Crystal  Space group  Functional  Result
SrPd2Si2  I4/mmm  r2SCAN  ΔSC 0.31 meV; superconducting gap spread 44 %; superconducting London penetration depth 46 nm; coherence length ξ 270 nm; γ (with electron-phonon mass enhancement) 10 mJ/(K² mol of formula units); spin-summed density of states at the Fermi energy 0.54 per eV per atom
Zr8C5N3  R-3m  r2SCAN  ΔSC 0.15 meV; superconducting London penetration depth 41 nm; coherence length ξ 870 nm; γ (with electron-phonon mass enhancement) 11 mJ/(K² mol of formula units); spin-summed density of states at the Fermi energy 0.21 per eV per atom; intraband plasma frequency Ωp 5.7 eV